Calculated properties

Within r2SCAN+rVV10, non-crystalline lanthanum titanium oxide (La₀.₅₃Ti₀.₄₇O₁.₇₃₅) (remark: a learned potential made the glass) is found to have a mean Born charge (La) of 4.29 e, a mean Born charge (O) of -2.52 e and a mean Born charge (Ti) of 4.46 e.
Within r2SCAN+rVV10, non-crystalline silicon zinc oxide (Si₀.₈₃Zn₀.₁₇O₁.₈₃) (remark: a learned potential made the glass; the cells have voids) is found to have a mean Born charge (O) of -1.62 e, a mean Born charge (Si) of 3.20 e and a mean Born charge (Zn) of 1.90 e.
amorphous B50Si50 oxynitride with 30% N was studied in r2SCAN+rVV10 (remark: a learned potential made the glass; the cells have voids), where its mean Born charge (B) equals 2.08 e, its mean Born charge (N) equals -1.92 e, its mean Born charge (O) equals -1.67 e and its mean Born charge (Si) equals 3.22 e.
Within r2SCAN+rVV10, amorphous Si73Y27 oxynitride with 48% N (remark: a learned potential made the glass) is found to have a mean Born charge (N) of -2.40 e, a mean Born charge (O) of -2.08 e, a mean Born charge (Si) of 3.23 e and a mean Born charge (Y) of 3.69 e.